According to DFT (r2SCAN), VMgCuCaSe4 (space group P1) (remark: the magnetic order is undecided) has a max. atomic moment of 1.91 μB, a saturation magnetic polarisation J_s of 0.14 T and a lowest energy among non-FM spin configurations, referenced to FM of 0.0 meV per magnetic atom.

At the DFT (r2SCAN) level, NiBaC (space group P-3m1) (remark: the magnetic order is undecided) shows a max. atomic moment of 0.90 μB, a saturation magnetic polarisation J_s of 0.03 T and an absolute spin polarisation at the Fermi level of 28 %.

According to r2SCAN+U, MgCoCrO4 (space group Imma) has a max. atomic moment of 2.42 μB, a saturation magnetic polarisation J_s of 0.00 T and a lowest energy among non-FM spin configurations, referenced to FM of -14 meV per magnetic atom.

At the DFT (r2SCAN) level, InLa6Si2 (space group Immm) (remark: the magnetic order is undecided) shows a max. atomic moment of 0.08 μB, a saturation magnetic polarisation J_s of 0.03 T, an absolute spin polarisation at the Fermi level of 6 % and a lowest energy among non-FM spin configurations, referenced to FM of 2 meV per magnetic atom.

At the r2SCAN+rVV10 level, NbBiSb2Te6 (space group P312) (remark: the magnetic order is undecided) shows a max. atomic moment of 0.07 μB, a saturation magnetic polarisation J_s of 0.00 T, an absolute spin polarisation at the Fermi level of 18 % and a lowest energy among non-FM spin configurations, referenced to FM of 0.0 meV per magnetic atom.

At the DFT (r2SCAN) level, MnAu6Zn (space group C2/m) shows a max. atomic moment of 4.31 μB, a saturation magnetic polarisation J_s of 0.00 T, an absolute spin polarisation at the Fermi level of 0.00 % and a lowest energy among non-FM spin configurations, referenced to FM of -12 meV per magnetic atom.

At the DFT (r2SCAN) level, Nb2Ta3NiN6 (space group P-6m2) (remark: the magnetic order is undecided) shows a max. atomic moment of 0.54 μB, a saturation magnetic polarisation J_s of 0.00 T and an absolute spin polarisation at the Fermi level of 0.00 %.

At the DFT (r2SCAN) level, TaFeAl2 (space group Pmm2) shows a max. atomic moment of 0.97 μB, a saturation magnetic polarisation J_s of 0.00 T and an absolute spin polarisation at the Fermi level of 10 %.